DFT results

Q: What does DFT-PBEsol give for orthorhombic Cs2CdSe2 (space group Ibam)?
A: The elastic Debye temperature θD is 116.4 K.

Q: What does DFT-r2SCAN give for monoclinic MgZr2Se4 (space group P2/m)?
A: The ε2^inter(3 eV) is 3.3 and the ε2^inter(5 eV) is 9.0.

Task: estimate the r2SCAN with HSE06 band edges result for substitutional N on the O site in monoclinic TiGeO4 (space group P21/c) (crystallographic site 4e, x/a = 0.35, y/b = 0.7, z/c = 0.66).
Answer: ZPL (h⁺ capture at q = -1) 1.73 eV, Franck–Condon shift for hole capture at charge -1 1.07 eV, mean phonon energy Eph for capture of a hole by the -1 charge state 58 meV, lower bound on the Huang–Rhys factor S for hole capture in charge state -1 18.4, classical energy barrier for hole capture by multiphonon emission at charge -1 0.10 eV and vertical emission energy for radiative hole capture by the -1 state 0.67 eV

Q: What does PBEsol+DMFT at 600 K give for tetragonal AcNb4O6 (space group P4/mmm)?
A: The magnetic-ion contribution to the states at the poorer edge of the DMFT gap (0 if there is no gap or a wide band sets it) is 0.00 %.

Task: estimate the DFT-r2SCAN result for Ba3Rh2O7 (space group I4/mmm).
Answer: ε2^inter(3 eV) 2.0 and ε2^inter(5 eV) 10

Task: estimate the DFT-r2SCAN result for rhombohedral NaBa3PdO6 (space group R-3c).
Answer: magnetic moment per atom 0.09 μ_B/atom

Task: estimate the DFT-r2SCAN result for orthorhombic YNi4In (space group Cmmm).
Answer: Vzz at the Y nucleus 7.12 ×10²¹ V/m², asymmetry parameter of the electric field gradient at Y 0.77, Vzz at the In nucleus -13.2 ×10²¹ V/m², asymmetry parameter of the electric field gradient at In 0.39, absolute value of the nuclear quadrupole coupling constant of indium 247 MHz and highest In NQR frequency 40.6 MHz

Task: estimate the DFT-r2SCAN result for tetragonal GdOs2Si2 (space group I4/mmm).
Answer: 5d orbital population per Gd atom (occupied states) 2.1, EF-referenced center of mass of the occupied Gd 5d partial DOS -2.96 eV, 4f orbital population per Gd atom (occupied states) 7.1, EF-referenced center of mass of the occupied Gd 4f partial DOS -5.04 eV, 5d orbital population per Os atom (occupied states) 7.2 and EF-referenced center of mass of the occupied Os 5d partial DOS -2.68 eV

Task: estimate the r2SCAN+U result for CoIrAsO6 (space group P-31c) (at 300 K).
Answer: cubic-to-harmonic force ratio in percent at classical thermal displacements 12, four-phonon scattering as a percentage of all scattering of heat-carrying phonons 4 and coherences' conductivity κC as a percentage of total lattice thermal conductivity 3

Q: What does MACE-MPA-0 (machine-learned potential) give for Ba2CaB6O12 (space group R-3)?
A: The enthalpy of formation is -2.87 eV per atom.

Task: estimate the DFT-PBEsol result for tetragonal HfZrPt2AlBi (space group I-4) (-1% strain applied along the [001] axis).
Answer: mh* (harmonic average over directions) 0.851 m_e, E(ε) − E(0) 0.962 meV per atom and uniaxial stress (+ tensile, − compressive) -1.462 GPa

Q: What does r2SCAN+rVV10 give for monoclinic Ca3OTe2 (space group C2/c)?
A: The enthalpy of formation is -2.32 eV per atom.

Q: What does DFT-PBEsol give for trigonal Hf3VAl2C2 (space group P3m1)?
A: The computed bandgap energy is 0.00 eV.

Task: estimate the r2SCAN + spin-orbit coupling result for free carriers (electrons) in monoclinic Rb3TlO3 (space group P21/c).
Answer: Seebeck coefficient at 600 K and a carrier concentration of 1e+18 cm⁻³ -490 μV K⁻¹, Seebeck coefficient at 600 K and a carrier concentration of 1e+19 cm⁻³ -295 μV K⁻¹ and Seebeck coefficient at 600 K and a carrier concentration of 1e+20 cm⁻³ -123 μV K⁻¹

Task: estimate the DFT-r2SCAN result for tetragonal Mg2CoH5 (space group I4mm).
Answer: effective mass of holes in the a–b plane 0.82 m_e and m*h,∥c 0.57 m_e

Q: What does DFT-r2SCAN give for monoclinic Pb2HgSn3Se6 (space group C2/m)?
A: The enthalpy of formation is -0.45 eV per atom.